Crystal & Method & Mean atoms-in-molecules (AIM) charge on Rb [e] & Mean atoms-in-molecules (AIM) charge on Cd [e] & Mean atoms-in-molecules (AIM) charge on Cl [e] \\
\hline
K2NiF4-type CdCl$_{4}$Rb$_{2}$ & r²SCAN+rVV10 & 0.88 & 1.22 & -0.74 \\